DFT results

Sn2Na3ClF6 (space group R-3c, No. 167) by HSE06 hybrid DFT → unit cell volume (hexagonal axes, Z = 6) 1277 Å³, volume per atom 17.73 Å³
K2TlAsF6 (space group R3) by r2SCAN meta-GGA → cell volume (hexagonal axes) 558.9 Å³, number of formula units Z 3
AuRbSe2O8 (space group P-1, No. 2) by SevenNet-0 (machine-learned potential) → volume of the unit cell 215.5 Å³, number of atoms in the cell 12, volume per atom 17.96 Å³
AlAgRu3W3 (space group Pmm2, No. 25) by DFT (PBEsol) → cell volume V (8 atoms) 118.7 Å³